DFT results

formula & space group & theory & result \\
\hline
ZrGa2 & Cmcm & HSE06 hybrid DFT & cell volume (12 atoms) 220.2 Å³; volume per atom 18.35 Å³ \\
Ba2MnO4 & I4/mmm & r2SCAN+U & unit cell volume (14 atoms) 204.7 Å³ \\
Ni3Sn2Bi & #63 & DFT (PBEsol) & volume of the unit cell (24 atoms) 417.0 Å³ \\
MoAl & #65 & DFT (PBEsol) & cell volume V (4 atoms) 60.09 Å³ \\
Cr4MoN5 & #187 & revPBE & cell volume V (Z = 1) 86.39 Å³ \\
ZrPt2S4Se2 & #8 & rVV10 & unit cell volume (18 atoms) 398.3 Å³; volume per atom 22.13 Å³ \\
Ca2PdZn2 & Immm & PET-OMat-S (machine-learned potential) & volume of the unit cell 225.4 Å³; number of formula units Z 2 \\
Sc5Ge4 & #62 & r2SCAN meta-GGA & unit cell volume (36 atoms) 713.2 Å³; volume per atom 19.81 Å³ \\